First-principles data

According to r2SCAN+U, lithium cobalt phosphate (C2/c) has a V$_{zz}$(Li) of -0.23 ×10²¹ V/m², an asymmetry parameter of the electric field gradient at Li of 0.05, an unsigned quadrupole coupling constant (QCC) of Li of 0.226 MHz, a highest nuclear quadrupole resonance frequency of lithium of 0.113 MHz, a V$_{zz}$(Co) of -8.35 ×10²¹ V/m² and an asymmetry parameter of the electric field gradient at Co of 1. At the r2SCAN meta-GGA level, LiMn3S6 (C2/m) shows a V$_{zz}$(Li) of -0.10 ×10²¹ V/m², an unsigned quadrupole coupling constant (QCC) of Li of 0.093 MHz and a highest nuclear quadrupole resonance frequency of lithium of 0.047 MHz.